Simulation summary

compound & space group & theory & magnetic moment per formula unit [μB] \\
\hline
Ca5Si2N6 & C2/m & DFT-r2SCAN & 0.00 \\
CoGe & C2/m & DFT-r2SCAN & 0.00 \\
RbRu(SO4)2 & C2/m & DFT-r2SCAN & 0.00 \\
KCaBi & P4/nmm & DFT-r2SCAN & 0.00 \\